DFT results

## Pu(PO4)F (Pnma, #62)
r2SCAN results
Pu atomic magnetic moment μ(Pu): 3.54 μ_B

## KHgPuSe3 (Cmcm)
r2SCAN+rVV10 results
Pu atomic magnetic moment μ(Pu): 4.87 μ_B

## WCo2Ni6 (C2/m)
r2SCAN results
W atomic magnetic moment μ(W): -0.22 μ_B
Co atomic magnetic moment μ(Co): 1.54 μ_B

## SrPu(PO4)2 (C2/m, #12)
r2SCAN+U results
Pu atomic magnetic moment μ(Pu): 3.55 μ_B